Calculated properties

Crystal & Space group & Method & N(E_F) with SOC [per eV per atom] \\
\hline
MnIBr2 & Cm & r²SCAN+U+rVV10 & 0.59 \\